DFT results

Crystal & Method & Result \\
\hline
cubic BaNbO$_{3}$(100)/TaN(11$\bar{2}$0) [P$\bar{6}$2m] interface & r²SCAN+rVV10 & shortest nearest-neighbor distance across the interface 2.02 Å \\
fcc Pt(111)/rhombohedral La$_{4}$Ti$_{3}$O$_{12}$(0001) interface & r²SCAN+rVV10 & shortest nearest-neighbor distance across the interface 2.38 Å; dipole potential step across the interface 2.87 eV \\
1T'-MoTe$_{2}$(001)/hexagonal AlN(0001)A interface & r²SCAN+rVV10 & shortest nearest-neighbor distance across the interface 2.04 Å; dipole potential step across the interface 0.110 eV \\
Pm-3m NiAl(110) on P-4m2 AlInAs2(100) [zincblende (110)] & r²SCAN+rVV10 & shortest nearest-neighbor distance across the interface 2.44 Å; dipole potential step across the interface 0.48 eV \\
C15 YRh$_{2}$(110)/cubic GaN(110) interface & r²SCAN+rVV10 & shortest nearest-neighbor distance across the interface 2.05 Å; dipole potential step across the interface -0.44 eV \\
Pm-3m YbHg(111) on P-3m1 BaMg2As2(0001) & r²SCAN+rVV10 & shortest nearest-neighbor distance across the interface 2.79 Å; dipole potential step across the interface -0.35 eV \\
Pm-3m YB6(111) on Pm-3m BaZrO3(100) & r²SCAN+rVV10 & shortest nearest-neighbor distance across the interface 2.18 Å; dipole potential step across the interface 1.29 eV \\
monoclinic NbSb$_{2}$(10$\bar{1}$)/tetragonal SrCu$_{2}$O$_{2}$(100) interface & r²SCAN+rVV10 & shortest nearest-neighbor distance across the interface 2.51 Å; dipole potential step across the interface 0.98 eV \\
α-Ga(111)/TaN(11$\bar{2}$0) [P$\bar{6}$2m] interface & r²SCAN+rVV10 & shortest nearest-neighbor distance across the interface 1.95 Å \\
δ-NbN(100)/cubic AgSbF$_{6}$(100) interface & r²SCAN+rVV10 & shortest nearest-neighbor distance across the interface 1.95 Å; dipole potential step across the interface -2.14 eV \\
cubic NbO(100)/tetragonal MgF$_{2}$(100) interface & r²SCAN+rVV10 & shortest nearest-neighbor distance across the interface 2.05 Å; dipole potential step across the interface -0.32 eV \\
Fm-3m Cu(110) on Pmn21 Cu2ZnSiS4(010) & r²SCAN+rVV10 & shortest nearest-neighbor distance across the interface 2.23 Å; dipole potential step across the interface -0.292 eV \\
Fm-3m ScSb(100) on Fm-3m CrN(100) & r²SCAN+rVV10 & shortest nearest-neighbor distance across the interface 2.27 Å; dipole potential step across the interface 0.47 eV \\
tetragonal ZnGa$_{2}$Se$_{4}$(001)/tetragonal BaTe$_{3}$(001) interface & r²SCAN+rVV10 & shortest nearest-neighbor distance across the interface 2.57 Å; dipole potential step across the interface 0.33 eV \\
cubic LaCd(110)/cubic CuCl(110) interface & r²SCAN+rVV10 & shortest nearest-neighbor distance across the interface 2.67 Å; dipole potential step across the interface -0.83 eV \\
I-42d SiO2(101) on P63/mmc MoSe2(0001) & r²SCAN+rVV10 & shortest nearest-neighbor distance across the interface 2.38 Å \\